DFT results

compound & space group & theory & remark & total magnetic moment [μB/formula unit] \\
\hline
NaAsF6 & R-3 & r2SCAN+rVV10 & - & 0.00 \\
EuMgBi2 & I4/mmm & PBEsol & another spin order may be lower & 6.86 \\